| formula | symmetry | method | result |
|---|---|---|---|
| uranium trisilicide | Pm-3m | r2SCAN | unit cell volume 65.24 Å³; number of atoms in the cell 4 |
| 2H-tungsten(IV) telluride | - | vdW-DF-cx | volume of the unit cell 150.6 Å³; number of formula units Z 2 |
| Cu<sub>2</sub>NiPt | C2/m | PBE | unit cell volume 101.5 Å³; number of formula units Z 2 |
| BaYPd4 | F-43m | PET-OMAD-S (machine-learned potential) | unit cell volume (Z = 4) 465.0 Å³ |
| cubic perovskite lead zirconium oxide | - | PBEsol | unit cell volume (5 atoms) 70.63 Å³; volume per atom 14.13 Å³ |
| Ti<sub>3</sub>Te | Pm-3n | PBEsol | unit cell volume (Z = 2) 134.8 Å³; volume per atom 16.85 Å³ |
| Mn<sub>3</sub>Li<sub>5</sub>P<sub>4</sub> | Pban | r2SCAN | unit-cell volume 389.5 Å³; number of atoms in the cell 24 |
| Al<sub>2</sub>Sc<sub>6</sub>NO | Fm-3m | HSEsol | unit cell volume 657.5 Å³; number of formula units Z 4 |
| Fe<sub>4</sub>STe<sub>3</sub> | Pmm2 | PBEsol | volume of the conventional unit cell 160.6 Å³; number of formula units Z 1 |
| ZnP | P-1 | PET-OMat-S (machine-learned potential) | unit-cell volume (4 atoms) 75.38 Å³ |
| gold | - | PET-OMAD-S (machine-learned potential) | unit cell volume 67.75 Å³; number of atoms in the cell 4 |
| Ga<sub>4</sub>P<sub>3</sub>As | P-4m2 | PBEsol | cell volume 165.5 Å³; number of formula units Z 1 |
| NbMoCu2Al4 | P-4m2 | PBEsol | volume of the conventional unit cell (Z = 1) 115.5 Å³ |
| lutetium orthotantalate | P-4m2 | PBE | unit cell volume 68.13 Å³; number of atoms in the cell 6 |
| V<sub>2</sub>GdO<sub>4</sub> | I4<sub>1</sub>/amd | r2SCAN | unit cell volume (28 atoms) 320.0 Å³ |
| VTi<sub>2</sub>HfO<sub>8</sub> | Pm | MACE-MPA-0 (machine-learned potential) | cell volume V 133.9 Å³; number of atoms in the cell 12 |
| aluminium nitride | F-43m | LDA | volume of the unit cell 81.34 Å³; number of atoms in the cell 8; volume per atom 10.17 Å³ |
| MgLi<sub>2</sub>Si | P-6m2 | r2SCAN | volume of the unit cell 138.5 Å³; number of formula units Z 2 |
| Rh<sub>2</sub>W | Cmcm | PBEsol | unit cell volume (12 atoms) 169.1 Å³ |
| Sn<sub>2</sub>ZnSiO<sub>5</sub> | P2<sub>1</sub> | r2SCAN+rVV10 | unit cell volume (18 atoms) 269.8 Å³ |
| Al<sub>7</sub>YN<sub>8</sub> | P3m1 | PET-OMat-S (machine-learned potential) | unit cell volume 183.4 Å³; number of formula units Z 1 |
| PdTi<sub>2</sub> | Fmmm | PBEsol | unit-cell volume (12 atoms) 186.5 Å³; volume per atom 15.55 Å³ |
| plumbic oxide | Pnma | SevenNet-0 (machine-learned potential) | unit cell volume 169.8 Å³; number of formula units Z 4 |
| Fe3GaB | R-3m | r2SCAN | unit cell volume (hexagonal axes, 15 atoms) 178.7 Å³; volume per atom 11.91 Å³ |
| hafnium zirconate | P2<sub>1</sub>/c | r2SCAN | cell volume V 152.5 Å³; number of atoms in the cell 12 |
| Ti<sub>2</sub>LaKS<sub>6</sub> | C2/m | r2SCAN | cell volume 564.4 Å³; number of atoms in the cell 20 |
| PbGaCr<sub>6</sub> | Pm-3 | PBE | unit cell volume 107.9 Å³; number of formula units Z 1 |
| LiNaGe<sub>2</sub>Cl<sub>6</sub> | R3 | r2SCAN+rVV10 | conventional cell volume (hexagonal axes) 784.8 Å³; number of formula units Z 3 |
| CoSr<sub>4</sub>N<sub>3</sub> | C2/m | r2SCAN | unit cell volume 3602 Å³; number of formula units Z 20 |
| Al<sub>3</sub>Zn<sub>3</sub>Zr<sub>2</sub> | Pmmm | SevenNet-l3i5 (machine-learned potential) | cell volume 135.6 Å³; number of atoms in the cell 8; volume per atom 16.95 Å³ |
| RuSc<sub>2</sub>PbO<sub>6</sub> | R3 | r2SCAN+rVV10 | cell volume (hexagonal axes, Z = 3) 376.6 Å³ |
| lithium zinc nitride | F-43m | HSE06+D3 | cell volume V (Z = 4) 109.9 Å³ |